DFT results

Within DFT (r2SCAN), monoclinic ScZr2Ni2 (#12) is found to have an elastic shear modulus of 33.7 GPa, an E of 91.7 GPa, a Poisson ratio (ν) of 0.36, a ρ of 6.35 g/cm3, a B of 110 GPa and a universal elastic anisotropy (AU) of 1.5. Within DFT (PBEsol), tetragonal PbZr2O2 (#139) is found to have an elastic shear modulus of 44 GPa and an E of 119 GPa. Within DFT (r2SCAN), orthorhombic Ba2YMn3O7 (#47) is found to have an elastic shear modulus of 73 GPa and an E of 184 GPa. BTe (R-3m) was studied in r2SCAN+rVV10, where its elastic shear modulus equals 33.6 GPa, its E equals 79.3 GPa, its Poisson ratio (ν) equals 0.18, its ρ equals 5.54 g/cm3, its B equals 27.0 GPa and its universal elastic anisotropy (AU) equals 6.2. Within DFT (r2SCAN), tetragonal IrZnGa2 (#136) is found to have an elastic shear modulus of 70 GPa and an E of 177 GPa. Within DFT (r2SCAN), orthorhombic ordered Hf0.5Ti0.5Ge2 (#22) is found to have an elastic shear modulus of 87 GPa and an E of 211 GPa. Ba2AlSn2 (Ibam) was studied in DFT (r2SCAN), where its elastic shear modulus equals 15.1 GPa, its E equals 38.8 GPa, its Poisson ratio (ν) equals 0.29, its ρ equals 4.78 g/cm3, its B equals 30.2 GPa and its universal elastic anisotropy (AU) equals 0.54. Within DFT (r2SCAN), orthorhombic Ru3CuAl4 (#47) is found to have an elastic shear modulus of 119 GPa, an E of 298 GPa, a Poisson ratio (ν) of 0.25, a ρ of 7.49 g/cm3, a B of 197 GPa and a universal elastic anisotropy (AU) of 0.03.